Computed values

formula & space group & method & hydrostatic bulk modulus [GPa] \\
\hline
La₅MgAg₄ & No. 123 & r2SCAN meta-GGA & 48.1 \\